crystal & case & method & minimum optical phonon frequency ω$_{min}$ at the Γ point (imaginary modes negative) [cm⁻¹] \\
\hline
AlB2-type yttrium diboride & -1.5% biaxial strain in the (10-10) plane & PET-MAD-S 1.6 (machine-learned potential) & 336.8 \\